Calculations on Ir2LaAs2 (P4/nmm, #129) with r2SCAN yield a cell volume (10 atoms) of 186.8 Å³.
With r2SCAN, we obtain for CoGe2S4 (C2, #5) a cell volume of 314.0 Å³, a number of atoms in the cell of 14 and a volume per atom of 22.43 Å³.
With rVV10, we obtain for SnGeSeTe (R3m, #160) a cell volume (hexagonal axes) of 351.2 Å³ and a number of formula units Z of 3.
With r2SCAN, we obtain for dinickel silicide (Ni2Si) (P4/nmm, #129) a cell volume of 67.42 Å³ and a number of atoms in the cell of 6.
With WC, we obtain for BiHfSrNaO6 (F-43m, #216) a cell volume (40 atoms) of 567.0 Å³.
With PBEsol, we obtain for PbNa2GeCl6 (R3, #146) a cell volume (hexagonal axes, 30 atoms) of 804.8 Å³ and a volume per atom of 26.83 Å³.
With Buckingham (force field), we obtain for titanium dioxide (TiO2) (Pnma, #62) (remark: doubtful: it relaxed to a cell whose proportions differ from the given one's by over 8%) a cell volume of 206.4 Å³ and a number of atoms in the cell of 12.
Calculations on strontium perrhenate (SrRe2O8) (I4/m, #87) with r²SCAN+rVV10 yield a cell volume (Z = 2) of 436.7 Å³ and a volume per atom of 19.85 Å³.
With PBEsol, we obtain for GaInHf4C2 (P-6m2, #187) a cell volume of 132.6 Å³, a number of formula units Z of 1 and a volume per atom of 16.57 Å³.
Calculations on tungsten disulfide (WS2) (P6_3/mmc, #194) with PET-OMat-S+D3(BJ) (machine-learned potential) yield a cell volume of 105.8 Å³, a number of formula units Z of 2 and a volume per atom of 17.63 Å³.
Calculations on TlBi2In3S9 (P21/m) with r2SCAN yield a cell volume of 738.0 Å³ and a number of atoms in the cell of 30.
Calculations on Pt2Ru3Ta3 (Pmmm, #47) with r2SCAN yield a cell volume (Z = 1) of 123.3 Å³.